Computed values

N on O's site in cerussite (PbCO3) (Pnma) (site 4c at 0.1 0.25 0.59, in the growth that favours it most) was studied in r2SCAN with HSE06 band edges, where its E<sub>form</sub> at the VBM (q = +1) equals 2.06 eV, its E<sub>form</sub> at the VBM (q = 0) equals 2.76 eV and its E<sub>form</sub> at the VBM (q = -1) equals 4.56 eV.